compound	space group	theory	result
monoclinic CuAg₃Cd₂Sn₂Se₈	C2, no. 5	PBEsol	volume of the unit cell 844.5 Å³; number of atoms in the cell 32
monoclinic ZrTiSi₂	P2₁/m, no. 11	LDA	volume of the unit cell 125.0 Å³; number of formula units Z 2
orthorhombic TiNbCN	Pmm2, no. 25	r2SCAN	volume of the unit cell 43.07 Å³; number of atoms in the cell 4
orthorhombic Ca₂Rh₂Hg	Immm, no. 71	HISS	volume of the unit cell 215.9 Å³; number of atoms in the cell 10
trigonal ZrS₂	P3̄m1, no. 164	PBE+D3(BJ)	volume of the unit cell (3 atoms) 65.36 Å³; volume per atom 21.79 Å³
tetragonal BaSr₂Lu₂O₆	I4/mmm, no. 139	MACE-MPA-0+D3(BJ) (machine-learned potential)	volume of the unit cell 376.8 Å³; number of formula units Z 2
FePd2Pt3	Cmmm	r2SCAN	volume of the unit cell 354.0 Å³; number of atoms in the cell 24
rhombohedral Rb₃LiSb₄O₁₂	R3, no. 146	r2SCAN	volume of the unit cell (hexagonal axes) 991.8 Å³; number of formula units Z 3
GaAl3N4	C2/m	MS2	volume of the unit cell 135.7 Å³; number of atoms in the cell 16
SnIr2O6	C2/m	rev-vdW-DF2	volume of the unit cell (18 atoms) 225.0 Å³
tetragonal MgLaYO₄	I4mm, no. 107	r2SCAN	volume of the unit cell (14 atoms) 178.4 Å³
tetragonal BaCrS₂	P4/nmm, no. 129	r2SCAN	volume of the unit cell 195.0 Å³; number of atoms in the cell 8
tetragonal Li₁₆O₇(O₂)	I4/mmm, no. 139	HSE06	volume of the unit cell 413.5 Å³; number of formula units Z 2; volume per atom 8.270 Å³
V4PbO8	C2/m	PBE+U	volume of the unit cell 379.1 Å³; number of formula units Z 2; volume per atom 14.58 Å³
Ruddlesden-Popper Ba₂PbO₄	I4/mmm, no. 139	r2SCAN+rVV10	volume of the unit cell (Z = 2) 245.4 Å³
tetragonal CuAl₂	I4/mmm, no. 139	PBEsol	volume of the unit cell 85.51 Å³; number of formula units Z 2
hcp Mo	-	LDA	volume of the unit cell (2 atoms) 30.74 Å³
trigonal RbMgInCl₆	P312, no. 149	r2SCAN+rVV10	volume of the unit cell (Z = 1) 264.7 Å³
Zn3CdP8	P1	SevenNet-0 (machine-learned potential)	volume of the unit cell 252.7 Å³; number of formula units Z 1; volume per atom 21.06 Å³
trigonal Cr₂HfCN₂	P3m1, no. 156	SevenNet-l3i5 (machine-learned potential)	volume of the unit cell (Z = 2) 118.6 Å³; volume per atom 9.886 Å³
cubic antiperovskite Ca₃GeO	Pm3̄m, no. 221	r2SCAN	volume of the unit cell (Z = 1) 104.8 Å³
EuAg	Pnma	r2SCAN	volume of the unit cell (Z = 4) 230.6 Å³
trigonal NbW₃S₄Se₄	P3m1, no. 156	PBE+D3(BJ)	volume of the unit cell 226.5 Å³; number of formula units Z 1
cubic ZrAu₂Al	Fm3̄m, no. 225	EAM (force field)	volume of the unit cell (16 atoms) 310.6 Å³